Compound	Symmetry	System	Theory	Result
ZnTe	F-43m	Cl on Te's site next to Cl on Te's site	hybrid DFT (HSE06)	complex binding energy (p-type limit, E_F = E_v, > 0 is attractive) -0.22 eV; complex binding energy (E_F = E_v + E_g/2, > 0 is attractive) -0.22 eV
trigonal Hf2 Pt1 Se8 Sn1	P3m1, no. 156	-	DFT (r2SCAN)	CBM effective mass 0.47 m_0
tetragonal Al1 Ni9 Zn2	P4/mmm, no. 123	-	DFT (r2SCAN)	bulk modulus B_0 196 GPa
BaPdScS3	Cmcm	-	DFT (r2SCAN)	E-modulus 67.2 GPa; ν 0.32; calculated density 4.86 g/cc; inverse volume compressibility 63.4 GPa; Pugh's ratio B/G 2.50